DFT results

| crystal | space group | method | remark | result |
|---|---|---|---|---|
| CaCu2Al2 | I4/mmm, #139 | DFT-r2SCAN | - | unit cell volume 356.4 Å³; number of formula units Z 4 |
| TiNiCo6 | Fm-3m, #225 | OFR2 | doubtful | unit cell volume (Z = 4) 346.9 Å³; volume per atom 10.84 Å³ |
| KZnSbBr2Cl4 | C2 | DFT-r2SCAN | - | unit-cell volume 553.4 Å³; number of formula units Z 2 |
| TlScTiO4 | P4/nmm, #129 | r2SCAN+rVV10 | - | unit cell volume 189.6 Å³; number of atoms in the cell 14 |